According to r²SCAN+rVV10, corrected for spin-orbit coupling, BiMnO3 in C2/c has a formation enthalpy of -1.66 eV/atom.

At the r²SCAN+rVV10 level, Cs2LiCmCl6 in Fm-3m shows a Cs 5p orbital occupancy per atom of 6.0, a VBM-referenced center of mass of the occupied Cs 5p partial DOS of -6.23 eV, a Cm 6d PDOS per atom integrated over occupied states of 1.8, a Cm 5f PDOS per atom integrated over occupied states of 7.1, a center of gravity of occupied Cm 5f states relative to the valence band edge Ev of -1.14 eV and a Cl 3p orbital occupancy per atom of 5.6.